DFT results

When CaMgVN3 (Cc) is calculated with r²SCAN, the magnetic moment per formula unit is 0.00 μB.

When Ti8Al2Pb3N4 (Pm) is calculated with r²SCAN, the magnetic moment per formula unit is 0.00 μB.

We ran r²SCAN on CaGdCrO4 (Aem2) and found that its magnetic moment per formula unit is 0.00 μB.

We ran r²SCAN on PtNiO2 (R-3m) (remark: not the ground state) and found that its magnetic moment per formula unit is 1.07 μB.

When HfZr2Ni (Cmcm) is calculated with r²SCAN, the magnetic moment per formula unit is 0.00 μB.

We ran r²SCAN on MnHfN2 (P4/mmm) and found that its magnetic moment per formula unit is 4.2 μB.

We ran PBEsol on NpAl2 (P6/mmm) (remark: another spin order may be lower) and found that its magnetic moment per formula unit is 3.57 μB.

When Sc2Co2RuIr (C2/m) is calculated with HSE06 (remark: another spin order may be lower), the magnetic moment per formula unit is 4.61 μB.

When L12 MnNi3 (Pm-3m) is calculated with LDA, the magnetic moment per formula unit is 3.99 μB.

We ran r²SCAN on Li2ZrF6 (lithium hexafluorozirconate) (C2/c) and found that its magnetic moment per formula unit is 0.00 μB.

We ran r²SCAN+rVV10 on Bi2ZrO5 (P-4) and found that its magnetic moment per formula unit is 0.00 μB.

When Mn3Si (trimanganese silicide) (Fm-3m) is calculated with PBE0, the magnetic moment per formula unit is 3.8 μB.

When CeRu6B5 (P-6) is calculated with r²SCAN, the magnetic moment per formula unit is 0.00 μB.

When Ca3LaSi4 (Pmm2) is calculated with r²SCAN, the magnetic moment per formula unit is 0.33 μB.

We ran HSE06 on Ga7Ti8IrO28 (P1) and found that its magnetic moment per formula unit is 0.00 μB.

We ran r²SCAN on Nb5Au7 (P-6m2) and found that its magnetic moment per formula unit is 0.00 μB.

We ran r²SCAN on Nb6AlTe (F4132) and found that its magnetic moment per formula unit is 0.00 μB.

We ran r²SCAN on Sc3Rh2Si2 (Pbcm) and found that its magnetic moment per formula unit is 0.37 μB.

When Ni6AlSn6 (P6/mmm) is calculated with PBE, the magnetic moment per formula unit is 0.00 μB.

When CaLaGe2 (Amm2) is calculated with r²SCAN, the magnetic moment per formula unit is 0.00 μB.

When La3Cu5 (Cmcm) is calculated with r²SCAN (remark: the magnetic order is undecided), the magnetic moment per formula unit is 0.26 μB.

We ran r²SCAN+rVV10 on rock-salt CaO (Fm-3m) and found that its magnetic moment per formula unit is 0.00 μB.

When Cr2SiO4 (Fddd) is calculated with PBE+U, the magnetic moment per formula unit is 0.00 μB.

When MnCd2In4Pb2 (P-1) is calculated with r²SCAN, the magnetic moment per formula unit is 0.00 μB.

We ran r²SCAN on Fe14GaSi (P4/mmm) and found that its magnetic moment per formula unit is 36.91 μB.

When double perovskite La2FeCoO6 (R-3) is calculated with r²SCAN, the magnetic moment per formula unit is 5.0 μB.

We ran r²SCAN+rVV10 on Al4GeSiTe2 (Cm) and found that its magnetic moment per formula unit is 0.00 μB.

We ran r²SCAN+rVV10 on MgCl2 (Im-3m) and found that its magnetic moment per formula unit is 0.00 μB.

We ran r²SCAN on VS2 (vanadium disulfide) (I4/m) and found that its magnetic moment per formula unit is 1.00 μB.

We ran r²SCAN on Zr2VFe3 (R-3m) and found that its magnetic moment per formula unit is 3.87 μB.

When Ga3SiAs3 (R3) is calculated with r²SCAN, the magnetic moment per formula unit is 0.00 μB.

We ran r²SCAN+rVV10 on YWB4 (Cmmm) and found that its magnetic moment per formula unit is 0.00 μB.